Computed values

Calculations on Se-site F (F_Se) in tetragonal AgCuCdSnSe₄ (I4̄, No. 82) (Δμ at the growth limit of lowest defect ΔHf) with r2SCAN+rVV10 with HSE06 band edges (remark: further charges may be stable) yield a defect formation energy of the +1 charge state for EF at the valence band edge of 0.88 eV and a defect formation energy of the -1 charge state for EF at the valence band edge of 1.98 eV.

With r2SCAN with HSE06 band edges, we obtain for Cl on O's site in K2Pb(SO4)2 (R-3m) (site 6c at 0 0 0.33, in the growth that favours it most) a defect formation energy of the +1 charge state for EF at the valence band edge of -0.83 eV and a defect formation energy of the -1 charge state for EF at the valence band edge of 5.08 eV.

Calculations on Mg-site Co (Co_Mg) in orthorhombic Ba₂MgAs₂ (Cmc2₁, No. 36) (Δμ at the growth limit of lowest defect ΔHf) with r2SCAN+rVV10 with HSE06 band edges yield a defect formation energy of the +3 charge state for EF at the valence band edge of 1.85 eV, a defect formation energy of the +2 charge state for EF at the valence band edge of 1.40 eV, a defect formation energy of the +1 charge state for EF at the valence band edge of 1.16 eV, a defect formation energy of the 0 charge state for EF at the valence band edge of 1.23 eV, a defect formation energy of the -1 charge state for EF at the valence band edge of 2.15 eV and a defect formation energy of the -2 charge state for EF at the valence band edge of 4.23 eV.

With r2SCAN+rVV10 with HSE06 band edges, we obtain for K-site Ba (Ba_K) in cubic cesium potassium antimonide (Δμ at the growth limit of lowest defect ΔHf) a defect formation energy of the +1 charge state for EF at the valence band edge of -0.79 eV and a defect formation energy of the 0 charge state for EF at the valence band edge of 0.96 eV.

Calculations on O vacancy in BaPr2Sc2O7 (P42/mnm) (site 8j at 0.31 0.31 0.29, in the growth that favours it most) with r2SCAN with HSE06 band edges (remark: further charges may be stable) yield a defect formation energy of the +2 charge state for EF at the valence band edge of -6.54 eV, a defect formation energy of the +1 charge state for EF at the valence band edge of -3.48 eV and a defect formation energy of the 0 charge state for EF at the valence band edge of 0.49 eV.

Calculations on Cu-site vanadium in monoclinic Cu₂CdSiSe₃S (Cm, No. 8) (Δμ at the growth limit of lowest defect ΔHf) with r2SCAN with HSE06 band edges yield a defect formation energy of the +2 charge state for EF at the valence band edge of 0.83 eV, a defect formation energy of the +1 charge state for EF at the valence band edge of 1.23 eV, a defect formation energy of the 0 charge state for EF at the valence band edge of 2.86 eV and a defect formation energy of the -1 charge state for EF at the valence band edge of 4.92 eV.

Calculations on Mg-site Al (Al_Mg) in monoclinic AgMg₂InSe₄ (Cm, No. 8) (2a site (0.74, 0, 0.09), most favorable growth conditions for the defect) with r2SCAN+rVV10 with HSE06 band edges yield a defect formation energy of the +1 charge state for EF at the valence band edge of -0.40 eV, a defect formation energy of the 0 charge state for EF at the valence band edge of 0.73 eV and a defect formation energy of the -1 charge state for EF at the valence band edge of 2.66 eV.

Calculations on Ba on Cs's site in CsKZrS3 (C2/c) (in the growth that favours it most) with r2SCAN+rVV10 with HSE06 band edges (remark: further charges may be stable) yield a defect formation energy of the +1 charge state for EF at the valence band edge of -1.55 eV and a defect formation energy of the 0 charge state for EF at the valence band edge of 0.70 eV.

Calculations on interstitial K in diamond cubic Si (Fd-3m) (in the growth that favours it most) with r2SCAN with HSE06 band edges yield a defect formation energy of the +1 charge state for EF at the valence band edge of 4.46 eV and a defect formation energy of the 0 charge state for EF at the valence band edge of 5.58 eV.

With r2SCAN+rVV10 with HSE06 band edges, we obtain for a Cd vacancy (V_Cd) in cubic MgCd₃S₄ (P4̄3m, No. 215) (Δμ at the growth limit of lowest defect ΔHf) (remark: further charges may be stable) a defect formation energy of the +4 charge state for EF at the valence band edge of 1.37 eV, a defect formation energy of the +3 charge state for EF at the valence band edge of 1.39 eV, a defect formation energy of the +2 charge state for EF at the valence band edge of 1.37 eV, a defect formation energy of the 0 charge state for EF at the valence band edge of 2.96 eV, a defect formation energy of the -1 charge state for EF at the valence band edge of 3.66 eV and a defect formation energy of the -2 charge state for EF at the valence band edge of 5.19 eV.

Calculations on a Se interstitial (Seᵢ) in orthorhombic MgZnSe₂ (Pmc2₁, No. 26) (Δμ at the growth limit of lowest defect ΔHf) with r2SCAN+rVV10 with HSE06 band edges (remark: further charges may be stable) yield a defect formation energy of the 0 charge state for EF at the valence band edge of 1.15 eV and a defect formation energy of the -2 charge state for EF at the valence band edge of 6.58 eV.

Calculations on Cu-site vanadium in hexagonal SrCuAs (P6₃/mmc, No. 194) (Δμ at the growth limit of lowest defect ΔHf) with r2SCAN with HSE06 band edges (remark: further charges may be stable) yield a defect formation energy of the +1 charge state for EF at the valence band edge of 1.55 eV and a defect formation energy of the 0 charge state for EF at the valence band edge of 1.50 eV.